Simulation summary

BaKO$_{4}$V (Pnma), (101) slab; band alignment in G0W0 (on r2SCAN's bands) (remark: about 0.9 eV less on a face of like energy); G0W0 ionization potential of the most stable surface: 7.33 eV; surface EA (G0W0): 0.65 eV
LuInO3 (Ibca), (111) surface; band alignment in G0W0 (on r2SCAN's bands); G0W0 ionization potential of the most stable surface: 7.76 eV; surface EA (G0W0): 3.68 eV
Ba$_{2}$O$_{6}$SrW (C2/m), (11$\bar{1}$) slab; band alignment in G0W0 (on r2SCAN's bands) (remark: from the mean of two faces 1.2 eV apart; about 0.9 eV more on a face of like energy); G0W0 ionization potential of the most stable surface: 6.03 eV; surface EA (G0W0): 1.22 eV